Calculated properties

formula & space group & functional & result \\
\hline
BaNi$_{2}$Ge$_{2}$ & I4/mmm & r2SCAN+rVV10 & total spin moment per formula unit 0.00 μB \\
Sc$_{2}$Au$_{2}$Sn & P4/mbm & r²SCAN & magnetic moment 0.00 μB/formula unit \\
LiZrSe$_{2}$ & P6$_{3}$/mmc & r²SCAN & total spin moment per formula unit 0.00 μB \\
BeInSiN3 & Cc & r²SCAN & total spin moment 0.00 μB per formula unit \\
YPtGa & Pnma & r²SCAN & total magnetic moment 0.00 μB per formula unit \\
In$_{10}$SnS$_{14}$ & Pm & r2SCAN+rVV10 & total magnetic moment 0.00 μB per formula unit \\
Fe4RhCo3 & P4/mmm & DFT-LDA & total spin moment per formula unit 17.01 μB \\
Ga$_{2}$SnGeO$_{2}$(BO$_{3}$)$_{2}$ & P2$_{1}$/m & r2SCAN+rVV10 & total spin moment 0.00 μB/formula unit \\
HgPdF$_{6}$ & R$\bar{3}$ & r²SCAN & magnetic moment per formula unit 0.00 μB \\
Ca$_{2}$Pb$_{2}$ZrTi$_{3}$O$_{12}$ & P1 & r2SCANh & magnetic moment 0.00 μB/formula unit \\
Mg$_{6}$NiO$_{8}$ & Fm$\bar{3}$m & r2SCAN+U & total magnetic moment 0.00 μB per formula unit \\
Rb2K5Br7 & Immm & r²SCAN & magnetic moment 0.00 μB per formula unit \\